Simulation summary

- ordered MgTe0.25Se0.75 (Pm-3m), (111)-plane biaxial strain: -1%: PET-OMat-S (machine-learned potential) average volume per atom 22.1 A^3/atom